Calculated properties

monoclinic Cs4HCl2F (P2/m) / r2SCAN+rVV10 / volume of the conventional unit cell 274.2 Å³ / number of formula units Z 1
trigonal ZnHgMg2S4 (P3m1) / MACE-MPA-0 (machine-learned potential) / cell volume 187.0 Å³ / number of formula units Z 1
rhombohedral CoCaF6 (R-3m) / DFT-r2SCAN / conventional cell volume (hexagonal axes, 24 atoms) 280.4 Å³
delafossite CuGaO2 (R-3m) / PBEsol+D3 / cell volume (hexagonal axes) 129.9 Å³ / number of atoms in the cell 12
monoclinic Ni4W (C2/m) / DFT-r2SCAN / conventional cell volume (Z = 2) 119.4 Å³ / volume per atom 11.94 Å³
hexagonal WN (P63mc) / DFT-PBE / unit cell volume 47.46 Å³ / number of formula units Z 2
orthorhombic CdNiY2Mg (Cmmm) / PET-OMat-S (machine-learned potential) / cell volume V 468.8 Å³ / number of formula units Z 4
monoclinic MnCdTe2 (C2/m) / MACE-MPA-0 (machine-learned potential) / volume of the conventional unit cell (8 atoms) 214.0 Å³
orthorhombic RuSc3C4 (Immm) / DFT-r2SCAN / unit cell volume 184.0 Å³ / number of formula units Z 2
trigonal ordered Si0.5Ge0.5 (P-3m1) / GFN1-xTB (tight binding) / cell volume 92.25 Å³ / number of atoms in the cell 4 / volume per atom 23.06 Å³
orthorhombic ZnTl2S2 (Ibam) / DFT-PBEsol / volume of the conventional unit cell 498.4 Å³ / number of formula units Z 4
orthorhombic SnHf3O8 (Fmm2) / MACE-MPA-0 (machine-learned potential) (remark: doubtful: this method may have relaxed the cell to another structure than the given one) / conventional cell volume (48 atoms) 550.4 Å³
monoclinic MgCa2Si2O7 (C2/c) / DFT-r2SCAN / volume of the unit cell (Z = 4) 567.8 Å³
orthorhombic Co6TaTi5 (Cmmm) / DFT-PBEsol / unit cell volume 310.4 Å³ / number of formula units Z 2
Na2NiBr5 (I4mm) / DFT-r2SCAN (remark: doubtful: it relaxed to a cell whose proportions differ from the given one's by over 8%) / unit cell volume 494.2 Å³ / number of atoms in the cell 16 / volume per atom 30.89 Å³
orthorhombic ordered SrMnSn0.5Ge0.5 (Imma) / DFT-HSE06 (remark: not the ground state; doubtful) / conventional cell volume 656.5 Å³ / number of atoms in the cell 24
rhombohedral PdPt3S8 (R-3m) / rev-vdW-DF2 / cell volume (hexagonal axes) 711.8 Å³ / number of atoms in the cell 36
tetragonal UNI (P4/nmm) / r2SCAN+D3(BJ) / unit cell volume (Z = 2) 144.4 Å³
monoclinic Au3PdS8 (P2/m) / vdW-DF-cx / unit cell volume 231.4 Å³ / number of formula units Z 1 / volume per atom 19.28 Å³
rhombohedral ZnSiO3 (R32) / rigid-ion Morse (force field) / conventional cell volume (hexagonal axes) 268.6 Å³ / number of formula units Z 6
NiRu (P4/mmm) / DFT-PBE / cell volume V (2 atoms) 24.78 Å³
AlPO4 (P21) / SevenNet-l3i5 (machine-learned potential) / cell volume (12 atoms) 196.3 Å³ / volume per atom 16.36 Å³
413 MAX phase AlTi4N3 / DFT-PBEsol / unit cell volume (16 atoms) 176.9 Å³
trigonal Sn2MgF6 (P3m1) / r2SCAN+rVV10 / unit cell volume (Z = 1) 131.9 Å³ / volume per atom 14.66 Å³